Crystal	Space group	System	Functional	Remark	Result
beta-Si3N4	P6_3/m	-	PET-OMat-S (machine-learned potential)	-	lowest optical phonon frequency at Γ (imaginary shown as negative) 177.9 cm-1
Mo2Mn4Zn3Ga2Al2B2	Cmmm	-	DFT (r2SCAN)	-	volume 13.2 Å3/atom
PtGeSeS2	C2/m	-	hybrid DFT (HSE06)	-	calculated smallest direct gap 1.78 eV; calculated E_g^SOC 1.72 eV; calculated smallest same-k valence-to-conduction gap with SOC 1.72 eV
Y11Co4Zn9 intermetallic	Cmmm	-	DFT (r2SCAN)	-	net magnetic moment μ 0.06 μB per atom
Sc3SeS3	I4_132	start: r²SCAN	G0W0@r2SCAN	-	G0W0 quasiparticle lifetime of electrons 2 eV above the Fermi level 1.3 fs; G₀W₀ IMFP for 2 eV electrons 0.1 nm; G₀W₀ IMFP for 5 eV electrons 0.9 nm
radium lutetium iron oxide (RaLuFe4O7)	P1	-	r2SCAN+U	-	net magnetic moment μ 0.00 μB per atom
Sc6GeTe5	C2/m	-	DFT-PBEsol	-	E_f -1.18 eV/atom
CaMgPt intermetallic	Pnma	-	DFT (r2SCAN)	-	orbital-resolved DOS at E_F for Ca 3d (eV⁻¹ per Ca atom) 0.26; orbital-resolved DOS at E_F for Pt 5d (eV⁻¹ per Pt atom) 0.10
Ba3Y4O9	R32	(10-11) surface, ending in O over O and Ba	DFT (r2SCAN)	-	change in distance of the outermost O atoms from the slab midplane on relaxation -0.39 Å
cadmium scandium selenide (CdSc2Se4)	Fd-3m	-	hybrid DFT (HSE06)	-	clamped-ion dielectric permittivity ε(∞) 6.94; refractive index n 2.63; birefringence Δn 0.000; sub-gap reflectivity R 0.202; optical polarizability 28.1 Å³ per formula unit
MgZn3Se4	I-42m	Zn vacancy, site 4d at 0 0.5 0.25, in the growth that favours it most	r2SCAN with HSE06 band edges	further charges may be stable	formation energy with the Fermi level at midgap 1.36 eV
scandium sulfide (Sc2S3)	P-1	Hf-for-Sc substitution, 2i site at (0.33, 0.84, 0.48)	hybrid DFT (HSE06)	-	transition level ε(+/0) measured from the VBM 2.19 eV; transition level ε(+/0) measured down from the CBM 0.04 eV